Calculated properties

| compound | space group | functional | result |
|---|---|---|---|
| Hf3MoZn2 | Cmmm | r²SCAN | imaginary dielectric function ε2 (interband only) at 0.5 eV 59; imaginary dielectric function ε2 (interband only) at 0.75 eV 43; imaginary dielectric function ε2 (interband only) at 1 eV 30; imaginary dielectric function ε2 (interband only) at 1.25 eV 23; imaginary dielectric function ε2 (interband only) at 1.5 eV 20; imaginary dielectric function ε2 (interband only) at 2 eV 19 |
| Ta3MoCr8 intermetallic | P3m1, No. 156 | r²SCAN | imaginary dielectric function ε2 (interband only) at 3 eV 26; imaginary dielectric function ε2 (interband only) at 5 eV 14 |
| Ca6Sb3O2 | I4/mmm, No. 139 | r²SCAN+rVV10 | imaginary dielectric function ε2 (interband only) at 3 eV 3.3; imaginary dielectric function ε2 (interband only) at 5 eV 11 |
| Ce2MgNi2 intermetallic | P4/mbm, No. 127 | r²SCAN | imaginary dielectric function ε2 (interband only) at 0.5 eV 93; imaginary dielectric function ε2 (interband only) at 0.75 eV 53; imaginary dielectric function ε2 (interband only) at 1 eV 39; imaginary dielectric function ε2 (interband only) at 1.25 eV 31; imaginary dielectric function ε2 (interband only) at 1.5 eV 25; imaginary dielectric function ε2 (interband only) at 2 eV 21 |
| yttrium nickel gold silicide Y2Ni3AuSi4 | P-4m2, No. 115 | r²SCAN | imaginary dielectric function ε2 (interband only) at 0.5 eV 33; imaginary dielectric function ε2 (interband only) at 0.75 eV 27; imaginary dielectric function ε2 (interband only) at 1 eV 22; imaginary dielectric function ε2 (interband only) at 1.25 eV 21; imaginary dielectric function ε2 (interband only) at 1.5 eV 19; imaginary dielectric function ε2 (interband only) at 2 eV 12 |
| sodium tin antimonide NaSn2Sb2 | R-3m, No. 166 | r²SCAN+rVV10 | imaginary dielectric function ε2 (interband only) at 3 eV 21; imaginary dielectric function ε2 (interband only) at 5 eV 5.7 |
| Mg2RhGa3 intermetallic | P63/mmc, No. 194 | r²SCAN | imaginary dielectric function ε2 (interband only) at 0.5 eV 48; imaginary dielectric function ε2 (interband only) at 0.75 eV 34; imaginary dielectric function ε2 (interband only) at 1 eV 23; imaginary dielectric function ε2 (interband only) at 1.25 eV 18; imaginary dielectric function ε2 (interband only) at 1.5 eV 20; imaginary dielectric function ε2 (interband only) at 2 eV 28 |
| Y2CoGa | Amm2 | r²SCAN | imaginary dielectric function ε2 (interband only) at 3 eV 7.7; imaginary dielectric function ε2 (interband only) at 5 eV 6.3 |